{"compound": "NbZr₂TiN₄", "space_group": "Pmm2, no. 25", "method": "rev-vdW-DF2", "cell volume [Å³]": 88.06, "number of formula units Z": 1, "volume per atom [Å³]": 11.01}
{"compound": "CsV₃O₆(TeO₃)₂", "space_group": "P6₃, no. 173", "method": "DFT (r2SCAN)", "cell volume (Z = 2) [Å³]": 520.6}
{"compound": "zinc-blende mercury(II) selenide", "space_group": "F-43m, no. 216", "method": "DFT (PBEsol)", "cell volume (8 atoms) [Å³]": 230.7}
{"compound": "TaSi₂CGe₂", "space_group": "P3m1, no. 156", "method": "DFT (PBEsol)", "cell volume (Z = 1) [Å³]": 92.68}
{"compound": "TaAsP", "space_group": "C2/m", "method": "DFT (PBEsol)", "cell volume [Å³]": 200.9, "number of atoms in the cell": 12}
{"compound": "cubic SrTiO3", "space_group": "Pm-3m", "method": "r2SCAN+rVV10", "cell volume (5 atoms) [Å³]": 59.50}
{"compound": "La₅YMo₂O₁₂", "space_group": "P1, no. 1", "method": "DFT (PBEsol)", "remark": "not the ground state", "cell volume (20 atoms) [Å³]": 307.9}
{"compound": "SrZn₂N₂", "space_group": "P-3m1, no. 164", "method": "AM05", "cell volume [Å³]": 66.26, "number of formula units Z": 1}
{"compound": "C₂H₇N₃S₂", "space_group": "P-1, no. 2", "method": "HSE06+D3(BJ)", "cell volume (Z = 2) [Å³]": 272.2}
{"compound": "Ta₃GeC", "space_group": "Cmcm, no. 63", "method": "DFT (r2SCAN)", "cell volume (Z = 4) [Å³]": 290.6, "volume per atom [Å³]": 14.53}
{"compound": "CrOs₂Be", "space_group": "Fm-3m, no. 225", "method": "DFT (r2SCAN)", "cell volume (Z = 4) [Å³]": 192.5}
{"compound": "L21 Ni₂CuSn", "method": "CHGNet 0.3.0 (machine-learned potential)", "cell volume [Å³]": 212.5, "number of formula units Z": 4}
{"compound": "iron(III) selenite (Fe₂(SeO₃)₃)", "space_group": "P6₃/m, no. 176", "method": "DFT (PBE)", "cell volume (28 atoms) [Å³]": 431.5, "volume per atom [Å³]": 15.41}
{"compound": "rock-salt CdS", "space_group": "Fm-3m", "method": "N12", "cell volume (8 atoms) [Å³]": 158.2}
{"compound": "Au4Br3Cl", "space_group": "Cmm2", "method": "r2SCAN+D4", "cell volume [Å³]": 434.7, "number of atoms in the cell": 16}
{"compound": "GaAlSb2", "space_group": "P-4m2", "method": "PET-OMat-S (machine-learned potential)", "cell volume (4 atoms) [Å³]": 120.6}
{"compound": "Ca₃Be₂Cu₂As₄", "space_group": "P-3m1, no. 164", "method": "PET-OMAD-S (machine-learned potential)", "cell volume (Z = 1) [Å³]": 205.1, "volume per atom [Å³]": 18.64}
{"compound": "PbTiSe₃", "space_group": "Pm-3m, no. 221", "method": "DFT (PBEsol)", "cell volume (5 atoms) [Å³]": 120.2, "volume per atom [Å³]": 24.03}
{"compound": "Ti₄Re₃Pd", "space_group": "P4/mmm, no. 123", "method": "DFT (r2SCAN)", "cell volume (8 atoms) [Å³]": 120.3}
{"compound": "Sr₂NiNbO₆", "space_group": "R-3, no. 148", "method": "DFT (r2SCAN)", "cell volume (hexagonal axes, Z = 3) [Å³]": 359.1}
{"compound": "CoAg", "space_group": "P4/nmm, no. 129", "method": "EAM (force field)", "cell volume [Å³]": 56.90, "number of formula units Z": 2}
{"compound": "In₄BSb₅", "space_group": "Imm2, no. 44", "method": "HSE12s", "cell volume (Z = 2) [Å³]": 618.5, "volume per atom [Å³]": 30.93}
{"compound": "Zr₃HfN₄", "space_group": "Pmm2, no. 25", "method": "SevenNet-0 (machine-learned potential)", "cell volume (8 atoms) [Å³]": 97.11}
{"compound": "barium manganese trioxide (BaMnO₃)", "space_group": "P6₃mc, no. 186", "method": "rVV10", "cell volume [Å³]": 137.7, "number of atoms in the cell": 10}